1. ZnSiO3 (space group Ibam): r²SCAN mean Bader basin volume (Zn) 10.8 Å³, mean Bader basin volume (Si) 2.8 Å³, mean Bader basin volume (O) 16.1 Å³